Task: estimate the r²SCAN result for Pd5Cu2Te (I4/mmm).
Answer: energy above the convex hull 57 meV/atom, cohesive energy per atom 3.96 eV atom⁻¹, D(EF) 0.34 per eV per atom, band-structure Sommerfeld coefficient γ_band 6.48 mJ/(mol K²), D_calc 10.91 g/cm3 and ΔEf with SOC -0.137 eV atom⁻¹

Q: What does r²SCAN give for Sr3Mg2In4 (C2/m)?
A: The energy above the convex hull is 31 meV/atom, the cohesive energy per atom is 2.51 eV atom⁻¹, the D(EF) is 0.46 per eV per atom, the band-structure Sommerfeld coefficient γ_band is 9.72 mJ/(mol K²) and the D_calc is 4.58 g/cm3.

Task: estimate the r²SCAN+rVV10 result for Nb3WS8 (R3m).
Answer: energy above the convex hull 18 meV/atom, cohesive energy per atom 5.57 eV atom⁻¹, D(EF) 0.42 per eV per atom, band-structure Sommerfeld coefficient γ_band 12.0 mJ/(mol K²), D_calc 5.17 g/cm3 and ΔEf with SOC -1.124 eV atom⁻¹

Q: What does r²SCAN give for Au3Sn4 (C2/m)?
A: The energy above the convex hull is 23 meV/atom, the cohesive energy per atom is 3.43 eV atom⁻¹, the D(EF) is 0.34 per eV per atom, the band-structure Sommerfeld coefficient γ_band is 5.67 mJ/(mol K²), the D_calc is 10.54 g/cm3 and the ΔEf with SOC is -0.105 eV atom⁻¹.

Q: What does r²SCAN+rVV10 give for Ca2NiSi (R3m)?
A: The energy above the convex hull is 29 meV/atom, the cohesive energy per atom is 3.99 eV atom⁻¹, the D(EF) is 0.64 per eV per atom, the band-structure Sommerfeld coefficient γ_band is 6.00 mJ/(mol K²) and the D_calc is 2.66 g/cm3.

Q: What does r²SCAN give for SrLaC4 (C2/m)?
A: The energy above the convex hull is 25 meV/atom, the cohesive energy per atom is 6.24 eV atom⁻¹, the D(EF) is 0.19 per eV per atom, the band-structure Sommerfeld coefficient γ_band is 2.64 mJ/(mol K²) and the D_calc is 4.25 g/cm3.

Q: What does r²SCAN give for NbVPd2 (P4/mmm)?
A: The energy above the convex hull is 96 meV/atom, the cohesive energy per atom is 5.07 eV atom⁻¹, the D(EF) is 1.03 per eV per atom, the band-structure Sommerfeld coefficient γ_band is 9.68 mJ/(mol K²) and the D_calc is 9.76 g/cm3.

Task: estimate the r²SCAN+rVV10 result for LaYSb (P4/nmm).
Answer: energy above the convex hull 4 meV/atom, cohesive energy per atom 4.83 eV atom⁻¹, D(EF) 0.74 per eV per atom, band-structure Sommerfeld coefficient γ_band 5.25 mJ/(mol K²), D_calc 6.23 g/cm3 and ΔEf with SOC -1.040 eV atom⁻¹

Q: What does r²SCAN give for MnRu2Rh9 (P-1)?
A: The energy above the convex hull is 45 meV/atom, the cohesive energy per atom is 5.44 eV atom⁻¹, the D(EF) is 1.11 per eV per atom, the band-structure Sommerfeld coefficient γ_band is 31.4 mJ/(mol K²) and the D_calc is 11.97 g/cm3.

Q: What does r²SCAN give for SrCuZn2 (R3m)?
A: The energy above the convex hull is 0.0 meV/atom, the cohesive energy per atom is 2.37 eV atom⁻¹, the D(EF) is 0.42 per eV per atom, the band-structure Sommerfeld coefficient γ_band is 4.00 mJ/(mol K²) and the D_calc is 5.41 g/cm3.

Task: estimate the r²SCAN result for SrLaPd5Ge2 (P4/mmm).
Answer: energy above the convex hull 78 meV/atom, cohesive energy per atom 4.49 eV atom⁻¹, D(EF) 0.61 per eV per atom, band-structure Sommerfeld coefficient γ_band 12.96 mJ/(mol K²) and D_calc 8.64 g/cm3

Q: What does r²SCAN give for YCu2Sn2 (P4/nmm)?
A: The energy above the convex hull is 48 meV/atom, the cohesive energy per atom is 4.05 eV atom⁻¹, the D(EF) is 0.30 per eV per atom, the band-structure Sommerfeld coefficient γ_band is 3.60 mJ/(mol K²), the D_calc is 7.44 g/cm3 and the ΔEf with SOC is -0.367 eV atom⁻¹.